Simulation summary

## trigonal Al₂Bi₄S₉ [P-3c1]
AMSET without the carriers' screening of phonons (r²SCAN's bands fitted to HSE06's, with spin-orbit coupling) results
Fröhlich scattering fraction for holes in the impurity-free crystal at 600 K: 99 %
ratio of the maximum p-type power factor along the best axis to the worst-axis power factor at the same carrier concentration (AMSET, 600 K): 2.1
maximum p-type power factor along the best axis at 600 K from AMSET: 3.8 μW/(cm K²)
p-type conductivity at p = 10¹⁹ cm⁻³ and 600 K (AMSET): 19 S/cm
AMSET-calculated mobility at 600 K for a hole concentration of 10¹⁹ cm⁻³: 12 cm2/V·s

## tetragonal Bi₂OSe₂ [P4/nmm]
AMSET without the carriers' screening of phonons (r²SCAN's bands fitted to HSE06's, with spin-orbit coupling) results
Fröhlich scattering fraction for holes in the impurity-free crystal at 600 K: 96 %
ratio of the maximum p-type power factor along the best axis to the worst-axis power factor at the same carrier concentration (AMSET, 600 K): 603.8
maximum p-type power factor along the best axis at 600 K from AMSET: 24.3 μW/(cm K²)
p-type conductivity at p = 10¹⁹ cm⁻³ and 600 K (AMSET): 89 S/cm
AMSET-calculated mobility at 600 K for a hole concentration of 10¹⁹ cm⁻³: 53 cm2/V·s